First-principles data

GGA-PBEsol gives Ti<sub>3</sub>Se<sub>4</sub>(010) (space group C2/m) (slab thickness = 6.9 Å) a γ<sub>surf</sub> of 0.91 J/m^2.

r²SCAN predicts that InAg<sub>4</sub>Ba (space group F-43m) has a heat of formation of -0.18 eV atom⁻¹.

r2SCAN+rVV10 predicts that Fm-3m HfN(100) on C2/c LuNbO4(010) (remark: this method failed a lab check: work of separation) has an interface separation energy of 1.61 J/m^2.

r2SCAN+U gives KWO<sub>8</sub>P<sub>2</sub> (space group P2<sub>1</sub>/c) an incompressibility of 39 GPa.

r²SCAN predicts that Cu<sub>5</sub>GeP (space group P4/mmm) (remark: metallic, and in good metals electrons carry most of the heat) has a bulk-to-shear modulus ratio of 2.66, a longitudinal speed of sound of 5.14 km s⁻¹, a shear sound velocity of 2.57 km s⁻¹, a mean sound velocity v<sub>m</sub> of 2.88 km s⁻¹, a Debye temperature θ<sub>D</sub> of 366 K and an amorphous limit of the lattice thermal conductivity of 1.0 W/m·K.

r2SCAN+rVV10 gives Sb<sub>3</sub>Te<sub>2</sub>Se<sub>2</sub> (space group C2/m) an incompressibility of 34 GPa.

r2SCAN+D4 with the gap of HSE06 predicts that tungstenite (tungsten disulfide) (space group P6<sub>3</sub>/mmc) (remark: the shortest wavelength that was tried) has a minimum wavelength for anomalous GVD in a waveguide of 860 nm.

r²SCAN predicts that GaZnFe<sub>14</sub> (space group Cmmm) has a number of electrons in occupied 4p states per Ga atom of 3.0 and a gallium 4p band centre (filled states only, Fermi level at zero) of -3.96 eV.

r2SCAN+U gives Ti<sub>11</sub>BeO<sub>20</sub> (space group P-1) a density ρ of 4.02 g/cm^3 and a ΔE vs. competing phases of 37 meV atom⁻¹.

r2SCAN disordered spins gives B2 ZnMn (space group Pm-3m) (transition: Néel) a molecular-field Néel point from a spin-disorder calculation of 873 K.

r²SCAN gives ScYN<sub>2</sub> (space group Pmmn) (under biaxial strain of -0.75% in the (001) plane) an a-axis lattice constant of 3.293 Å, a lattice parameter b of 4.700 Å, a length of lattice vector c of 6.687 Å, a density ρ of 5.194 g/cm^3, an avg. NN distance r<sub>NN</sub> of 2.296 Å and a shortest Sc–neighbor distance in the first coordination shell of 2.261 Å.

r2SCAN+rVV10 gives Sn<sub>20.6</sub>Zn<sub>15.2</sub>In<sub>3.1</sub>O<sub>61.1</sub> glass (remark: a learned potential made the glass) a density ρ of 6.375 g/cm^3, a Young's modulus of elasticity of 114.848 GPa, a ⟨CN_cation⟩ of 5.307, a mean bond length ⟨d⟩ of 2.053 Å and a formation energy per atom of -1.705 eV atom⁻¹.

r2SCAN+rVV10 predicts that Y4SnTe3 (space group I4/mmm) has a mean atoms-in-molecules (AIM) basin volume for Y of 17.3 Å³, a mean atoms-in-molecules (AIM) basin volume for Sn of 42.7 Å³ and a mean atoms-in-molecules (AIM) basin volume for Te of 40.8 Å³.

r²SCAN gives Zn<sub>2</sub>AgLa (space group F-43m) a density ρ of 7.436 g/cm^3, an avg. NN distance r<sub>NN</sub> of 3.014 Å, an a-axis lattice constant of 6.961 Å and a La-site bond length averaged over the 8 nearest neighbours of 3.014 Å.

r²SCAN gives Pt<sub>2</sub>Ca<sub>2</sub>Ge (space group C2/c) a √⟨u²⟩ per Cartesian component for Ca at 298 K of 0.100 Å, a √⟨u²⟩ per Cartesian component for Pt at 298 K of 0.086 Å and a √⟨u²⟩ per Cartesian component for Ge at 298 K of 0.092 Å.

r2SCAN+rVV10 gives C16H12I2MnN8 (space group C2/c) a heat of formation of -0.02 eV atom⁻¹.

r²SCAN gives AlAg<sub>2</sub>Ca<sub>6</sub> (space group Fmmm) a number of electrons in occupied 4d states per Ag atom of 9.9, a silver 4d band centre (filled states only, Fermi level at zero) of -4.93 eV, a number of electrons in occupied 3p states per Al atom of 3.6 and an aluminum 3p band centre (filled states only, Fermi level at zero) of -1.18 eV.

r²SCAN predicts that bismuth oxide (space group P-3m1) has a modulus of elasticity in shear of 29 GPa and a Young's modulus of elasticity of 82 GPa. In the lab, Bi2O3 (β (tetragonal)) shows a Young's modulus of 90 GPa (490 nm film on fused quartz, (021) oriented, nanoindentation).

r2SCAN+rVV10 predicts that NbBi<sub>2</sub>O<sub>5</sub> (space group P2<sub>1</sub>/c) has an atomic volume of 14.7 Å³ per atom.

r2SCAN+rVV10 gives SnHgCuAgTe<sub>4</sub> (space group I-4) (at 300 kelvin) a lattice thermal conductivity (k<sub>L</sub>) of 1.4 W/m·K, an isotopically pure lattice thermal conductivity of 1.4 W/m·K, a lattice thermal conductivity at a grain size of 100 nm of 0.75 W/m·K, a thermal diffusivity due to phonons of 1.1 mm²/s, an isochoric heat capacity Cv of 1.28 MJ/(m³ K) and an anharmonic linewidth/frequency (heat-capacity-weighted, %) of 4.1.

HSE gives AgBaPoF (space group P4/nmm) a calculated minimum direct energy gap of 1.68 eV, a calculated E<sub>g</sub> (with SOC) of 1.01 eV and a calculated minimum vertical band gap in the presence of SOC of 1.01 eV.

r2SCAN+rVV10 predicts that manganese disulfide (space group P6<sub>3</sub>mc) (under biaxial strain of -3.6% in the (0001) plane) has a near-Fermi-level density of states (DOS, window half-width ≈ 0.2 eV) of 0.158 states/eV per atom, a spin polarisation near the Fermi level of -17.83 %, a largest local magnetic moment (spin contribution) of 3.019 μB and an average in-plane stress (tensile positive) of -6.032 GPa. When unstrained MnS2 (Pa-3) is measured, the ordered moment is 5 μB (for Mn, 4.2 K).

r²SCAN predicts that Hf4PdZn3 (space group P4/mmm) has an incompressibility of 133 GPa.

r²SCAN predicts that In<sub>2</sub>Cu<sub>2</sub>PdIrTi<sub>2</sub> (space group P-4m2) has an intraband plasma frequency of 3.01 eV, a Fermi velocity v<sub>F</sub> (rms) of 3.10 ×10⁵ m/s, a resistivity–mean free path product (ρλ) of 17.4 ×10⁻¹⁶ Ω m², a lowest Drude plasma frequency of 2.97 eV, a largest principal value of ω<sub>p</sub> of 3.03 eV and a product of bulk resistivity and mean free path (ρ<sub>0λ</sub>) along the optimal axis of 17.2 ×10⁻¹⁶ Ω m².

r2SCAN+rVV10 predicts that Hf<sub>15.7</sub>Ti<sub>9.9</sub>Al<sub>4.8</sub>Si<sub>3.8</sub>O<sub>65.9</sub> glass (remark: a learned potential made the glass) has a density ρ of 6.478 g/cm^3, a Young's modulus of elasticity of 134.099 GPa, a ⟨CN_cation⟩ of 5.782, a mean bond length ⟨d⟩ of 1.997 Å and a formation energy per atom of -3.441 eV atom⁻¹.

r2SCAN shifted to the HSE06 gap predicts that B<sub>8</sub>O (space group C2/m) has a principal refractive index at 589 nm (axis inclined 38° to c) of 2.57, a b-axis refractive index at 589 nm of 2.60 and a n(589 nm) at 36° from the a axis of 2.60.

r2SCAN+SOC predicts that LiCs<sub>5</sub>As<sub>2</sub> (space group P6<sub>3</sub>/mmc) has a SOC-induced valence-band spin splitting of 0.00 meV, a valence-band linear Rashba/Dresselhaus spin-splitting coefficient of 0.00 eV Å, a conduction-band spin splitting Δ<sub>c</sub> of 0.00 meV and a coefficient α of the linear-in-k spin splitting in the conduction band of 0.00 eV Å.

HSE predicts that the Ce<sub>La</sub> defect in La<sub>2</sub>O<sub>3</sub> glass (remark: this method failed its lab check; a learned potential made the glass; the carrier often lies away from the defect) has a σ of ε(0/-1) − E<sub>VBM</sub> over sites of 0.19 eV.

r2SCAN+rVV10 gives MnBa<sub>4</sub>As<sub>4</sub> (space group P4<sub>2</sub>/nmc) a net spin moment of 0.33 μB/atom.

r²SCAN gives Mg<sub>30</sub>CuCaO<sub>32</sub> (space group P4/mmm) a √⟨u²⟩ per Cartesian component for Ca at 0 K of 0.039 Å, a √⟨u²⟩ per Cartesian component for Cu at 0 K of 0.038 Å, a √⟨u²⟩ per Cartesian component for Mg at 0 K of 0.047 Å and a √⟨u²⟩ per Cartesian component for O at 0 K of 0.051 Å.

r²SCAN predicts that GaNb<sub>4</sub>C<sub>3</sub> (space group P6<sub>3</sub>/mmc) has a calculated energy band gap of 0.00 eV.

SevenNet-0 (machine-learned potential) gives GaAgMg<sub>2</sub>SeS<sub>3</sub> (space group Cm) a heat of formation of -0.93 eV atom⁻¹.